Computed values

Calculations on ximengite (BiO₄P) with r2SCAN shifted to the HSE06 gap yield a real part of the refractive index at 589 nm with the electric field perpendicular to c of 1.84 and a refractive index for 589 nm light polarised parallel to the c-axis of 1.90.
Calculations on h-LuMnO₃ (P6₃cm) with r2SCAN+U shifted to the HSE06 gap yield a real part of the refractive index at 589 nm with the electric field perpendicular to c of 2.18 and a refractive index for 589 nm light polarised parallel to the c-axis of 2.27.
With r2SCAN+rVV10 shifted to the HSE06 gap, we obtain for orthorhombic Cs₂PTl (Imm2) a RI at 589 nm (along a) of 2.83, a refractive index n_b at 589 nm of 1.89 and a refractive index for 589 nm light polarised parallel to the c-axis of 3.15.
With r2SCAN shifted to the HSE06 gap + SOC, we obtain for mimetite (As₃ClO₁₂Pb₅) a real part of the refractive index at 589 nm with the electric field perpendicular to c of 2.17 and a refractive index for 589 nm light polarised parallel to the c-axis of 2.19. As measured, As3ClO12Pb5 (P63/m) has a refractive index of 2.135 (mimetesite, single crystal, at 589 nm, in the basal plane) and a refractive index of 2.12 (mimetesite, single crystal, at 589 nm, along c).
Calculations on Cu3POSe3 (Cm) with r2SCAN shifted to the HSE06 gap yield a refractive index n at 22° from [100] (λ = 589 nm) of 3.09, a n(589 nm) at 61° from c of 3.25 and a refractive index n_b at 589 nm of 3.33.
Calculations on triclinic As₂CaS₄ (P1) with r2SCAN+rVV10 shifted to the HSE06 gap yield a refractive index at 589 nm in a direction 15° from the b axis of 2.74, a refractive index n for 589 nm light polarised almost normal to the a–b plane of 3.22 and a refractive index n at 14° from [100] (λ = 589 nm) of 3.69.
Calculations on rhombohedral CeK₂O₁₂W₃ (R-3m) with r2SCAN shifted to the HSE06 gap yield a real part of the refractive index at 589 nm with the electric field perpendicular to c of 2.18 and a refractive index for 589 nm light polarised parallel to the c-axis of 2.26.
With r2SCAN shifted to the HSE06 gap, we obtain for triclinic F₈HgLaNa₂ (P-1) a refractive index at 589 nm in a direction 48° from the b axis of 1.53, a n(589 nm) at 45° from c of 1.83 and a refractive index at 589 nm in a direction 42° from the b axis of 1.97.